crystal, symmetry, theory, remark, result, measured
PbSbO2At, Cmcm, HSE06, -, calculated Eg^dir 2.65 eV; bandgap calculated with spin–orbit coupling (SOC) 1.57 eV; calculated minimum vertical band gap in the presence of SOC 1.79 eV, -
alpha-BiFeO3, -, HSE06, -, calculated Eg^dir 3.47 eV; bandgap calculated with spin–orbit coupling (SOC) 3.35 eV, -
ErW(CN)8·4H2O, P4/nmm, HSE06, 4f levels left out, calculated Eg^dir 2.01 eV, -
In4S3, Pnnm, HSE06, -, calculated Eg^dir 1.13 eV; bandgap calculated with spin–orbit coupling (SOC) 1.13 eV, -
Ca5Al2Sb6, Pbam, HSE06, -, calculated Eg^dir 0.63 eV; bandgap calculated with spin–orbit coupling (SOC) 0.55 eV, "optical gap 0.65 eV (Ca5Ga2As6 type, optical absorption), band gap 0.5 eV"
Cs2RhOCl5, Cmcm, HSE06, -, calculated Eg^dir 2.62 eV, -
RbTmSnI6, P312, HSE06, 4f levels left out, calculated Eg^dir 3.58 eV; bandgap calculated with spin–orbit coupling (SOC) 3.30 eV; calculated minimum vertical band gap in the presence of SOC 3.30 eV, -
CsK3Mg4F12, Cmcm, r2SCAN, -, calculated Eg^dir 7.41 eV, -